* Sc₇Ga₂Te₂ (C2/m), wavelength: 633, thickness: 10: r2SCAN+rVV10 yellowness (b*) 6, chroma √(a*² + b*²) 6, solar-weighted absorptance of a planar surface 53 %, visible light transmittance of a film 10 nm thick 35 %, photon-energy span of the hyperbolic band 0.00 eV, reflectance difference between polarizations at 633 nm 9 points